Calculations on FeCo4PtNi6 (Immm) with PBEsol yield a unit cell volume (24 atoms) of 262.3 Å³.
With HSE06, we obtain for NbBO₄ (I4₁/amd) a conventional cell volume of 210.5 Å³ and a number of formula units Z of 4.
Calculations on Co₂NiPt₇Cu₆ (P1) with MACE-MPA-0 (machine-learned potential) yield a cell volume (Z = 1) of 216.1 Å³.
Calculations on Ba₄Pd₂Ag₅ (P2/m) with r²SCAN yield a volume of the conventional unit cell (Z = 1) of 325.9 Å³.